SrEu(CN2)Br2 in Cm by r²SCAN → main component V<sub>zz</sub> of the EFG tensor at Sr 2.29 ×10²¹ V/m², EFG asymmetry (Sr) 0.89, abs(C<sub>Q</sub>) for Sr 16.9 MHz, highest zero-field quadrupole resonance frequency of the Sr nuclei 2.62 MHz, main component V<sub>zz</sub> of the EFG tensor at Eu 5.94 ×10²¹ V/m², EFG asymmetry (Eu) 0.62
GdPuO4 in I41/amd by r²SCAN+U → main component V<sub>zz</sub> of the EFG tensor at Gd 3.96 ×10²¹ V/m², EFG asymmetry (Gd) 0.00, abs(C<sub>Q</sub>) for Gd 122 MHz, highest zero-field quadrupole resonance frequency of the Gd nuclei 60.8 MHz, main component V<sub>zz</sub> of the EFG tensor at O 3.17 ×10²¹ V/m², EFG asymmetry (O) 0.96
BaCdSbF in P4/nmm by r²SCAN+rVV10 → main component V<sub>zz</sub> of the EFG tensor at Ba 7.01 ×10²¹ V/m², EFG asymmetry (Ba) 0.00, abs(C<sub>Q</sub>) for Ba 40.0 MHz, highest zero-field quadrupole resonance frequency of the Ba nuclei 20.0 MHz, main component V<sub>zz</sub> of the EFG tensor at Cd -2.71 ×10²¹ V/m², EFG asymmetry (Cd) 0.00
orthorhombic In5 Ir2 Y1 in Immm by r²SCAN → main component V<sub>zz</sub> of the EFG tensor at Y 14.5 ×10²¹ V/m², EFG asymmetry (Y) 0.45
tetragonal B1 Co2 La1 P1 in I4mm by r²SCAN → main component V<sub>zz</sub> of the EFG tensor at P -0.27 ×10²¹ V/m², EFG asymmetry (P) 0.00
monoclinic Cr1 O8 S2 Sn1 in C2/m by r²SCAN+U → main component V<sub>zz</sub> of the EFG tensor at S -2.46 ×10²¹ V/m², EFG asymmetry (S) 0.54, abs(C<sub>Q</sub>) for S 4.13 MHz, highest zero-field quadrupole resonance frequency of the S nuclei 2.16 MHz
hexagonal Hf1 Nb1 Ni6 in P-6m2 by r²SCAN → main component V<sub>zz</sub> of the EFG tensor at Hf -9.74 ×10²¹ V/m², EFG asymmetry (Hf) 0.00, abs(C<sub>Q</sub>) for Hf 794 MHz, highest zero-field quadrupole resonance frequency of the Hf nuclei 170 MHz, main component V<sub>zz</sub> of the EFG tensor at Nb -6.00 ×10²¹ V/m², EFG asymmetry (Nb) 0.00
trigonal Be1 Ca1 O2 in P3<sub>1</sub>21 by r²SCAN → main component V<sub>zz</sub> of the EFG tensor at Ca 0.73 ×10²¹ V/m², EFG asymmetry (Ca) 0.87, abs(C<sub>Q</sub>) for Ca 0.723 MHz, highest zero-field quadrupole resonance frequency of the Ca nuclei 0.142 MHz, main component V<sub>zz</sub> of the EFG tensor at Be -0.33 ×10²¹ V/m², EFG asymmetry (Be) 0.19
GdF3 in Pnma by r²SCAN → main component V<sub>zz</sub> of the EFG tensor at Gd 13.4 ×10²¹ V/m², EFG asymmetry (Gd) 0.39, abs(C<sub>Q</sub>) for Gd 411 MHz, highest zero-field quadrupole resonance frequency of the Gd nuclei 210 MHz
orthorhombic Cu2 I4 Rb1 Tl1 in I222 by r²SCAN+rVV10 → main component V<sub>zz</sub> of the EFG tensor at Cu -6.57 ×10²¹ V/m², EFG asymmetry (Cu) 0.07, abs(C<sub>Q</sub>) for Cu 35.0 MHz, highest zero-field quadrupole resonance frequency of the Cu nuclei 17.5 MHz, main component V<sub>zz</sub> of the EFG tensor at I 27.3 ×10²¹ V/m², EFG asymmetry (I) 0.54
HfOsGe in P-62m by r²SCAN → main component V<sub>zz</sub> of the EFG tensor at Hf -9.00 ×10²¹ V/m², abs(C<sub>Q</sub>) for Hf 733 MHz, highest zero-field quadrupole resonance frequency of the Hf nuclei 156 MHz
TiMnIrGa in I-4m2 by r²SCAN → main component V<sub>zz</sub> of the EFG tensor at Ti -0.39 ×10²¹ V/m², EFG asymmetry (Ti) 0.96, abs(C<sub>Q</sub>) for Ti 2.35 MHz, highest zero-field quadrupole resonance frequency of the Ti nuclei 0.454 MHz, EFG asymmetry (Mn) 0.00
rhombohedral Au1 Pd2 Pt1 Sc4 in R-3m by r²SCAN → main component V<sub>zz</sub> of the EFG tensor at Pd -0.37 ×10²¹ V/m², EFG asymmetry (Pd) 0.00, abs(C<sub>Q</sub>) for Pd 5.84 MHz, highest zero-field quadrupole resonance frequency of the Pd nuclei 1.75 MHz
V3Ga in Cmcm by r²SCAN → main component V<sub>zz</sub> of the EFG tensor at Ga 1.19 ×10²¹ V/m², EFG asymmetry (Ga) 0.26, abs(C<sub>Q</sub>) for Ga 4.93 MHz, highest zero-field quadrupole resonance frequency of the Ga nuclei 2.49 MHz
rhombohedral Au15 Ca2 Sn2 in R-3m by r²SCAN → main component V<sub>zz</sub> of the EFG tensor at Ca 1.95 ×10²¹ V/m², EFG asymmetry (Ca) 0.00, abs(C<sub>Q</sub>) for Ca 1.93 MHz, highest zero-field quadrupole resonance frequency of the Ca nuclei 0.413 MHz, main component V<sub>zz</sub> of the EFG tensor at Sn -16.3 ×10²¹ V/m², EFG asymmetry (Sn) 0.00
tetragonal ordered Mg<sub>0.5</sub>Zn<sub>0.5</sub>Al in I4/mmm by r²SCAN → main component V<sub>zz</sub> of the EFG tensor at Mg -0.46 ×10²¹ V/m², EFG asymmetry (Mg) 0.00, abs(C<sub>Q</sub>) for Mg 2.20 MHz, highest zero-field quadrupole resonance frequency of the Mg nuclei 0.659 MHz, main component V<sub>zz</sub> of the EFG tensor at Zn 0.46 ×10²¹ V/m², EFG asymmetry (Zn) 0.00